Computed values

Q: What does DFT-HSE06 give for orthorhombic Ta2NbWRu2 (Cmmm, no. 65)?
A: The unit cell volume (Z = 2) is 191.2 Å³.

Q: What does DFT-PBEsol give for monoclinic Na2AlNiO4 (P2/m, no. 10) (remark: not the ground state)?
A: The unit cell volume (8 atoms) is 76.73 Å³ and the volume per atom is 9.592 Å³.

Task: estimate the r2SCAN+rVV10 result for cubic Cs2In2O3 (P213, no. 198).
Answer: volume of the conventional unit cell (28 atoms) 631.1 Å³

Task: estimate the DFT (LDA) result for orthorhombic In4As3Sb (Amm2, no. 38).
Answer: unit cell volume 466.5 Å³, number of formula units Z 2 and volume per atom 29.16 Å³

Q: What does optB86b-vdW give for TaTe2 (R-3c)?
A: The unit cell volume (hexagonal axes) is 3547 Å³ and the number of atoms in the cell is 126.

Task: estimate the DFT-r2SCAN result for L10 NiPd (P4/mmm, no. 123).
Answer: unit-cell volume (2 atoms) 25.80 Å³

Task: estimate the DFT-r2SCAN result for LaPd2Be3 (P6/mmm).
Answer: unit cell volume (6 atoms) 91.92 Å³

Task: estimate the EAM (force field) result for orthorhombic AgAl (Pmma, no. 51).
Answer: unit cell volume (4 atoms) 67.92 Å³